Computed values

| Compound | Symmetry | Method | Plasmonic FOM (−Re ε/Im ε) at 633 nm | Total solar absorptance of an opaque surface [%] | Visible light transmittance of a 10 nm film [%] | Energy width ΔE of the hyperbolic window [eV] | Mean ε2 over 800–2500 nm (interband only, no Drude term) |
|---|---|---|---|---|---|---|---|
| La4ZnGaN | Cmcm | r2SCAN | 0.00 | 45 | 26 | 0.00 | 31 |